Formula & Space group & Method & Result \\
\hline
monoclinic KLaGeSe$_4$ & No. 4 & r2SCAN+rVV10 & bandgap pressure coefficient α$_P$ -89.4 meV/GPa; calculated band-gap deformation potential dE_g/d ln V 2.03 eV; calculated volume deformation potential of the minimum direct band gap 1.02 eV; bulk modulus (K) 22.7 GPa \\
tetragonal MgZn$_2$F$_6$ & No. 136 & r²SCAN & bandgap pressure coefficient α$_P$ 23.8 meV/GPa; calculated band-gap deformation potential dE_g/d ln V -2.67 eV; calculated volume deformation potential of the minimum direct band gap -1.97 eV; bulk modulus (K) 112 GPa \\
monoclinic ZnAs$_2$O$_4$ & No. 14 & r2SCAN+rVV10 & bandgap pressure coefficient α$_P$ -33.8 meV/GPa; calculated band-gap deformation potential dE_g/d ln V 1.32 eV; calculated volume deformation potential of the minimum direct band gap 2.37 eV; bulk modulus (K) 39.2 GPa \\
monoclinic BaCuInF$_7$ & No. 15 & r²SCAN & bandgap pressure coefficient α$_P$ -49.4 meV/GPa; calculated band-gap deformation potential dE_g/d ln V 2.20 eV; calculated volume deformation potential of the minimum direct band gap 2.21 eV; logarithmic derivative of the magnetic moment with respect to volume 0.15; bulk modulus (K) 44.6 GPa \\